At the PET-MAD-S 1.6+D3(BJ) (machine-learned potential) level, CO₂ in P4₂/mnm shows a lowest q = 0 optical phonon frequency ν_opt (minus sign if imaginary) of 100.8 cm-1.

At the r2SCAN+U level, Mo₄La₅O₁₆ in P1 shows a mean La Bader volume of 18.0 Å³, a mean Mo Bader volume of 10.1 Å³ and a mean O Bader volume of 12.7 Å³.

According to r2SCAN shifted to the HSE06 gap, LiPbYS3 in C2/m has a calculated absorption onset relative to the band gap of 0.45 eV, a threshold energy for direct absorption of 10 per micrometer of 3.50 eV, an α at 589 nm (direct transitions only) of 0.00 per μm and a photovoltaic efficiency limit of a 0.5 μm film from direct optical transitions of 6.9 %.

At the r2SCAN+U level, TiCr₂CsO₈ in C2/m shows a spin polarization of the current of 100 %.

At the r2SCAN level, Al₂Cu₂Pd₂HfMg in P4̄m2 shows an electric field gradient (EFG) Vzz at magnesium nuclei of 0.17 ×10²¹ V/m², an EFG asymmetry parameter η at the Mg site of 0.00, a size of the Mg NMR quadrupolar coupling CQ of 0.803 MHz, a max. NQR freq. (Mg) of 0.241 MHz, an electric field gradient (EFG) Vzz at hafnium nuclei of -6.78 ×10²¹ V/m² and an EFG asymmetry parameter η at the Hf site of 0.00.

According to r2SCAN, the (0 0 1) facet of HgCuAgGeS₄ in I4̄ (terminated by half a layer of AgCu over 2 S) has a surface energy averaged over both terminations of 0.45 J/m2 and a half the trace of the mean surface stress tensor (tensile positive) of 0.0 N/m.

At the r2SCAN+SOC level, electrons in the conduction band of BiAgP₂S₆ in P1̄ (remark: The undoped crystal's own electrons and holes change the coefficient by 10 μV/K or more up to 10¹⁸ per cm³ at 900 K, and the second set's often at heavier doping and lower temperature too. Those values hang on the gap, and on giving electrons and holes the same relaxation time. r2SCAN usually makes a gap too narrow. HSE06 gives these bands a gap of 1.56 eV) shows a largest ratio of power factor to scattering time at 300 K of 3.0 ×10¹⁰ W/(m K² s), a largest ratio of power factor to scattering time at 600 K of 7.1 ×10¹⁰ W/(m K² s) and a largest ratio of power factor to scattering time at 900 K of 9.4 ×10¹⁰ W/(m K² s).

According to r2SCAN, ZrTiAl2 in P4/mmm has an Im ε_inter at ħω = 0.5 eV of 49, an Im ε_inter at ħω = 0.75 eV of 41, an Im ε_inter at ħω = 1 eV of 24, an Im ε_inter at ħω = 1.25 eV of 20, an Im ε_inter at ħω = 1.5 eV of 18 and an Im ε_inter at ħω = 2 eV of 16.

As measured, Ag on SnS has a Schottky barrier for holes of 0.649 eV (p-type, average value). At the r2SCAN+rVV10 with HSE06 band edges level, Fm-3m Ag(110) on Pnma SnS(100) (remark: this method failed a lab check: a barrier's change between two metals on one substrate) shows an Ec − EF at the interface of 0.353 eV and an EF − Ev at the interface of 0.876 eV.

At the r2SCAN+rVV10 with HSE06 band edges level, Si replacing Ga (Si_Ga) in GaInS₃ in Cmc2₁ (in the growth that favours it most) (remark: further charges may be stable) shows an E_form (EF at midgap) of -0.16 eV.

According to r2SCAN with HSE06 band edges, aluminum on In₂AsP(110) (remark: this method failed a lab check: a barrier's change between two contacts on one III–V crystal; this method failed a lab check: a barrier's change between two nitrides or other such compounds on Si or Ge) has an Ec − EF at the interface of -0.123 eV and an EF − Ev at the interface of 0.874 eV.

According to r2SCAN+rVV10, C15 YPt₂(110) deposited on hexagonal potassium antimonide (0001), lattice match 2 has a shortest film–substrate distance of 2.62 Å and a dipole potential step across the interface of 3.25 eV.